Mn2Fe3Cr(PO4)6 in No. 1 by HSE → volume of the unit cell (36 atoms) 424.4 Å³, volume per atom 11.79 Å³
Be2TeS in No. 115 by AM05 → volume of the unit cell (4 atoms) 71.33 Å³, volume per atom 17.83 Å³
In3NP2 in No. 6 by MACE-MPA-0 (machine-learned potential) → unit cell volume 268.5 Å³, number of formula units Z 2
rock-salt AgBr in No. 225 by GGA-PBE → volume of the conventional unit cell 199.2 Å³, number of atoms in the cell 8
Zr2Ni2In in P4/mbm by GGA-PBEsol → conventional cell volume (10 atoms) 167.3 Å³, volume per atom 16.73 Å³
TaNbCo in No. 69 by GGA-PBEsol → cell volume 361.7 Å³, number of atoms in the cell 24, volume per atom 15.07 Å³
AlTa2Nb4 in No. 12 by GGA-PBEsol → unit cell volume (Z = 2) 242.4 Å³
OsGe in No. 198 by GGA-PBEsol → unit cell volume 116.2 Å³, number of atoms in the cell 8, volume per atom 14.52 Å³